* fcc Pt(111)/hexagonal MoTe2(0001): r²SCAN+rVV10 (remark: this method failed a lab check: work of separation) work of interfacial separation 1.30 J/m²